First-principles data

| formula | symmetry | system | method | surface electron affinity [eV] |
|---|---|---|---|---|
| Ag1 Cu1 Hg1 S4 Si1(1 0 0) slab | I-4 | 8.3 Å film | HSEsol | 5.72 |